DFT results

CaBi2Ta2O9 in Cmc21, at 300 K
functional: r2SCAN
cubic anharmonic force as a percentage of the harmonic force at classical thermal displacements: 15
4ph percentage of the scattering rate of heat-carrying modes: 16
off-diagonal contribution to lattice thermal conductivity in percent: 41

27R-SiC, at 300 K
functional: r2SCAN
cubic anharmonic force as a percentage of the harmonic force at classical thermal displacements: 10
4ph percentage of the scattering rate of heat-carrying modes: 1
off-diagonal contribution to lattice thermal conductivity in percent: 0.00

ordered In0.25Ga0.75Sb in P-43m, at 300 K
functional: r2SCAN+rVV10
cubic anharmonic force as a percentage of the harmonic force at classical thermal displacements: 17
4ph percentage of the scattering rate of heat-carrying modes: 19
off-diagonal contribution to lattice thermal conductivity in percent: 1

CuCoAlO4 in P4122, at 600 K
functional: r2SCAN+U
cubic anharmonic force as a percentage of the harmonic force at classical thermal displacements: 21
4ph percentage of the scattering rate of heat-carrying modes: 5
off-diagonal contribution to lattice thermal conductivity in percent: 6